Simulation summary

When CdRhSr$_2$ (P2$_1$/m) is calculated with r2SCAN, the unit cell volume (Z = 2) is 240.1 Å³.

When Al$_5$Co$_2$Ni$_2$Pt (P4/mmm) is calculated with SevenNet-l3i5 (machine-learned potential), the unit cell volume is 124.0 Å³ and the number of formula units Z is 1.

We ran SevenNet-0 (machine-learned potential) on HfO$_6$Pb$_2$Ru (P4/mmm) and found that its unit cell volume (10 atoms) is 136.2 Å³.

When Hf$_4$S$_7$Se$_3$Sn (P3m1) is calculated with PET-OMAD-S+D3(BJ) (machine-learned potential), the unit cell volume is 317.6 Å³, the number of atoms in the cell is 15 and the volume per atom is 21.18 Å³.